Simulation summary

Q: What does r2SCAN meta-GGA give for C_P substitutional defect at the interface between TiN(001) and InP(001) (0.72×10¹⁴ atoms/cm²) (remark: the Fermi level reaches a band edge; an idealized interface; this method failed its lab check on Si and Ge)?
A: The n-SBH shift relative to the undoped interface is 0.52 eV.

Q: What does r2SCAN+rVV10 give for AcLa2Se6Tl3 in C2/m?
A: The electric field gradient Vzz at La is 3.24 ×10²¹ V/m², the electric field gradient asymmetry η at the lanthanum nucleus is 0.09, the abs(CQ) for La is 16.1 MHz, the highest NQR transition frequency for La is 3.46 MHz, the electric field gradient Vzz at Ac is 10.6 ×10²¹ V/m² and the electric field gradient asymmetry η at the actinium nucleus is 0.13.